Simulation summary

| Crystal | Space group | Functional | Mean clamped-ion dielectric constant | Static refractive index n(0) averaged over directions |
|---|---|---|---|---|
| In₂S₂Te | I4₁md | r2SCAN | 5.305 | 2.303 |